Compound & Space group & Theory & Result \\
\hline
K4OBr2 & I4/mmm & optPBE-vdW & volume of the conventional unit cell (Z = 2) 446.4 Å³; volume per atom 31.89 Å³ \\
PbV$_{4}$Se$_{8}$ & C2/m & r2SCAN & cell volume (26 atoms) 632.3 Å³ \\